Calculated properties

[r2SCAN] BaSn0.5Nb0.5O3 in Pm-3m, random-alloy phase: E_form = -2.76 eV atom⁻¹
[LAK] tetragonal W2IrPtNi2 in P4mm (remark: doubtful: it includes the strain energy of another functional's geometry): E_form = 0.07 eV atom⁻¹
[r2SCAN+rVV10] BiIn3S4 in Cc: E_form = -0.54 eV atom⁻¹
[r2SCAN] orthorhombic CdTiN2 in Pna21: E_form = -0.87 eV atom⁻¹